DFT results

| Formula | Space group | Functional | Remark | Result |
|---|---|---|---|---|
| TaSiCSn | R3m | hybrid DFT (HSE06) | - | cell volume (hexagonal axes) 205.9 Å³; number of atoms in the cell 12; volume per atom 17.16 Å³ |
| NiAs-type IrSn | - | DFT (PBE) | - | cell volume 79.68 Å³; number of atoms in the cell 4 |
| orthorhombic LaY2RhPd2Sn3 | Amm2, orthorhombic | DFT (r2SCAN) | - | cell volume (Z = 2) 400.8 Å³ |
| orthorhombic molybdic anhydride | Pnna, orthorhombic | PET-MAD-S 1.6 (machine-learned potential) | - | cell volume (Z = 4) 219.3 Å³ |
| AgAl3 | Pmmn | EAM (force field) | - | cell volume (8 atoms) 133.3 Å³ |
| L12 TiPt3 | - | DFT (PBE) | - | cell volume (Z = 1) 61.46 Å³; volume per atom 15.37 Å³ |
| hexagonal Pt3Pd3Ge2Si | P-6, hexagonal | PET-OMAD-S (machine-learned potential) | - | cell volume (Z = 1) 133.5 Å³ |
| orthorhombic NiAuSn2Bi4 | Aea2, orthorhombic | r2SCAN+rVV10 | - | cell volume 830.1 Å³; number of formula units Z 4 |
| Ti3SnC2 MAX phase | P63/mmc | DFT (r2SCAN) | - | cell volume 159.2 Å³; number of formula units Z 2; volume per atom 13.27 Å³ |
| HfGe3O8 | P2 | DFT (r2SCAN) | - | cell volume 118.6 Å³; number of formula units Z 1 |
| Ti3TaSe8 | P-3m1 | rev-vdW-DF2 | - | cell volume (12 atoms) 260.5 Å³ |
| Ga2Ge2O7 | C2/m | DFT (r2SCAN) | - | cell volume (22 atoms) 247.3 Å³ |
| tetragonal lithium aluminum disulfide | I-42d, tetragonal | PET-OMAD-S (machine-learned potential) | - | cell volume 312.5 Å³; number of atoms in the cell 16 |
| NiAs-type palladium monotelluride | - | hybrid DFT (HSE06) | - | cell volume 85.23 Å³; number of atoms in the cell 4; volume per atom 21.31 Å³ |
| MgLi4P2 | P42/mnm | DFT (PBEsol) | doubtful: two programs disagree under PBEsol | cell volume 205.0 Å³; number of formula units Z 2; volume per atom 14.64 Å³ |
| tetragonal ScW | P4/nmm, tetragonal | rSCAN | - | cell volume (4 atoms) 78.59 Å³; volume per atom 19.65 Å³ |